Simulation summary

r2SCAN+U+rVV10 predicts that Cs4FeSbCl12 (No. 123) has a cell volume (Z = 1) of 532.3 Å³.
DFT-HSE06 predicts that Fr4BiAsSb4 (No. 42) has a cell volume of 2073 Å³, a number of atoms in the cell of 40 and a volume per atom of 51.81 Å³.
DFT-HSE06 predicts that FrPbCO3F (P-6m2) has a cell volume of 131.5 Å³ and a number of atoms in the cell of 7.
MACE-MPA-0 (machine-learned potential) predicts that LiTiPt2 (No. 225) has a cell volume (16 atoms) of 233.1 Å³ and a volume per atom of 14.57 Å³.
r2SCAN+rVV10 gives Ca8As5H (No. 82) a cell volume (28 atoms) of 691.9 Å³.
DFT-r2SCAN gives KRuSe2 (C2/c) a cell volume of 436.6 Å³, a number of formula units Z of 4 and a volume per atom of 27.29 Å³.
r2SCAN+rVV10 gives C14H12BrNO4 (No. 5) a cell volume of 1308 Å³ and a number of formula units Z of 4.
DFT-r2SCAN gives PuRh3C (No. 221) a cell volume of 73.45 Å³ and a number of formula units Z of 1.
DFT-PBEsol gives PtCu5 (P2/m) a cell volume of 72.01 Å³, a number of atoms in the cell of 6 and a volume per atom of 12.00 Å³.
DFT-PBE gives Co4AlSi4 (No. 123) a cell volume (Z = 2) of 211.3 Å³.
PET-OMat-S+D3(BJ) (machine-learned potential) gives YScGaN3 (No. 156) a cell volume of 70.09 Å³ and a number of formula units Z of 1.
DFT-r2SCAN gives SrCuIO6 (No. 146) a cell volume (hexagonal axes, Z = 3) of 396.9 Å³.
r2SCAN+rVV10 predicts that PtSiBi (No. 166) has a cell volume (hexagonal axes) of 385.9 Å³, a number of atoms in the cell of 18 and a volume per atom of 21.44 Å³.
DFT-r2SCAN predicts that Ni2ZnAl (No. 225) has a cell volume (16 atoms) of 186.2 Å³.
DFT-r2SCAN predicts that AgHTe (No. 198) has a cell volume (Z = 4) of 320.9 Å³.
DFT-r2SCAN predicts that Al3SiP2ON7 (No. 6) has a cell volume of 150.9 Å³ and a number of formula units Z of 1.
HISS+SOC gives CaLaS2F (P4/nmm) a cell volume (10 atoms) of 227.9 Å³ and a volume per atom of 22.79 Å³.
r2SCAN+rVV10 predicts that AgAlTe2 (No. 122) has a cell volume of 483.7 Å³ and a number of atoms in the cell of 16.
DFT-r2SCAN predicts that Pb3SeTe2 (No. 15) has a cell volume (Z = 4) of 793.6 Å³.
r2SCAN+rVV10 predicts that ZrSnTe3 (No. 62) has a cell volume (Z = 4) of 660.4 Å³.
DFT-PBEsol predicts that Y2Ag2Mg2Ga (No. 8) has a cell volume of 298.6 Å³, a number of atoms in the cell of 14 and a volume per atom of 21.33 Å³.
DFT (LDA) predicts that BaZrO3 (I4/mcm) has a cell volume of 286.8 Å³ and a number of formula units Z of 4.
r2SCAN+D3(BJ) gives Sb2Te5 (No. 12) a cell volume (14 atoms) of 541.7 Å³.
DFT-PBE gives Li4SrB2O6 (No. 136) a cell volume (26 atoms) of 285.3 Å³.
DFT-r2SCAN gives Lu2O2Cl5 (No. 65) a cell volume (Z = 2) of 445.6 Å³.
DFT-r2SCAN gives Ta15SnGeC14 (P21/m) a cell volume (62 atoms) of 742.8 Å³.
DFT-HSE06 predicts that NaGaSe2O8 (No. 12) has a cell volume of 323.9 Å³ and a number of atoms in the cell of 24.
DFT-PBEsol predicts that Sr2CdGe2OS6 (No. 113) has a cell volume (24 atoms) of 565.6 Å³.
DFT-PBEsol predicts that HfZrSe4 (No. 119) has a cell volume of 303.1 Å³ and a number of atoms in the cell of 12.
r2SCAN+rVV10 predicts that Sb2OS2 (Cmc21) has a cell volume (20 atoms) of 427.8 Å³.
rev-vdW-DF2 gives Hf4ZrSe10 (No. 164) a cell volume of 377.6 Å³, a number of atoms in the cell of 15 and a volume per atom of 25.17 Å³.
DFT-r2SCAN gives Mo2ReAlSi5 (No. 107) a cell volume (18 atoms) of 241.2 Å³ and a volume per atom of 13.40 Å³.